Formula & Symmetry & Functional & Result \\
\hline
Al1 Cu1 Ir1 Mg1 & F-43m, #216 & DFT-PBEsol & ρ(300 K) 6.2 μΩ·cm \\
Gd2W3O12 (gadolinium tungstate) & Pba2, #32 & DFT-r2SCAN & average Gd Bader charge 2.31 e; average W Bader charge 2.98 e; average O Bader charge -1.13 e \\